DFT results

Calculations on B2SeS2 in #109 with r²SCAN yield a largest electro-optic tensor element r_ij of 0.61 pm/V, a (n³r)_max of 9.34 pm/V and a largest electro-optic n³r normalised to the permittivity along the field of 1.38 pm/V.

Calculations on CdGa4P4S in #160 with r²SCAN yield a largest electro-optic tensor element r_ij of 2.26 pm/V, a (n³r)_max of 57.1 pm/V and a largest electro-optic n³r normalised to the permittivity along the field of 5.09 pm/V.

Calculations on In7GeIrO8 in #216 with r²SCAN yield a largest electro-optic tensor element r_ij of 6.28 pm/V, a (n³r)_max of 113 pm/V, a largest electro-optic n³r normalised to the permittivity along the field of 6.85 pm/V and an optical refractive index of 2.621.

With r²SCAN, we obtain for SrZrTeO6 in #149 a largest electro-optic tensor element r_ij of 2.68 pm/V, a (n³r)_max of 18.6 pm/V and a largest electro-optic n³r normalised to the permittivity along the field of 1.53 pm/V.